With DFT-r2SCAN, we obtain for CaGaAlSe2S2 (#4) a longest distance from Ga to its first shell of neighbours of 2.430 Å.